Computed values

r2SCAN run on intermetallic La4PtCu3 in Pmm2, #25 finished: net magnetic moment μ = 0.0 μ_B/atom
HSE06 run on Pa2TeS in R-3m, #166 finished: calculated energy band gap = 0.0 eV